| Compound | Space group | Theory | Result |
|---|---|---|---|
| NaBeGaCl₄ | P2₁/m | r²SCAN+SOC | valence spin splitting 0.00 meV; valence spin splitting coefficient α 0.00 eV Å; conduction spin splitting 0.00 meV; conduction spin splitting coefficient α 0.00 eV Å |
| BaCu₅In₂ | Immm | r2SCAN meta-GGA | density 7.33 g/cm³ |